Computed values

Calculations on a fluorine substitutional on oxygen (F_O) in glassy O57.14Al28.57Mg14.29 with HSE06 (remark: this method failed its lab check; a learned potential made the glass; the carrier often lies away from the defect) yield a standard deviation over sites of the transition level above valence band (+1/-1) of 0.07 eV.
Calculations on Ag on Al's site in amorphous Al2O3 with HSE06 (remark: this method failed its lab check; a learned potential made the glass; the carrier often lies away from the defect) yield a standard deviation over sites of the transition level above valence band (+1/0) of 0.40 eV.
With HSE06, we obtain for silver at an interstitial site (Ag_i) in glassy O66.67Si33.33 (remark: this method failed its lab check; a learned potential made the glass; HSE06 spreads holes too much in silica; often metastable) a standard deviation over sites of the transition level above valence band (+2/+1) of 0.13 eV.
Calculations on F on N's site in amorphous Si3N4 with HSE06 (remark: this method failed its lab check in oxides; a learned potential made the glass) yield a standard deviation over sites of the transition level above valence band (+2/0) of 0.35 eV.
With HSE06, we obtain for a fluorine substitutional on nitrogen (F_N) in glassy Al42.86O42.86N14.29 (remark: this method failed its lab check in oxides; a learned potential made the glass; the carrier often lies away from the defect) a standard deviation over sites of the transition level above valence band (0/-1) of 0.26 eV.
Calculations on aluminum on the hafnium site (Al_Hf) in glassy O62.5Al25Hf12.5 with HSE06 (remark: this method failed its lab check; a learned potential made the glass; the carrier often lies away from the defect) yield a standard deviation over sites of the transition level above valence band (0/-1) of 0.15 eV.
With HSE06, we obtain for Si on Ga's site in amorphous Ga2O3 (remark: this method failed its lab check; a learned potential made the glass; only 3 of 6 sites gave a value; often metastable) a standard deviation over sites of the transition level above valence band (+1/-1) of 0.27 eV.
Calculations on a silicon substitutional on yttrium (Si_Y) in glassy O60Y40 with HSE06 (remark: this method failed its lab check; a learned potential made the glass; the carrier often lies away from the defect) yield a standard deviation over sites of the transition level above valence band (+1/0) of 0.10 eV and a standard deviation over sites of the transition level above valence band (0/-1) of 0.48 eV.
Calculations on fluorine at an interstitial site (F_i) in glassy O60La40 with HSE06 (remark: this method failed its lab check; a learned potential made the glass) yield a standard deviation over sites of the transition level above valence band (0/-1) of 0.23 eV.
With HSE06, we obtain for interstitial O in amorphous ZrSiO4 (remark: this method failed its lab check; a learned potential made the glass) a standard deviation over sites of the transition level above valence band (+1/0) of 0.20 eV, a standard deviation over sites of the transition level above valence band (0/-1) of 0.21 eV, a standard deviation over sites of the transition level above valence band (-1/-2) of 0.49 eV and a standard deviation over sites of the transition level above valence band (0/-2) of 0.26 eV.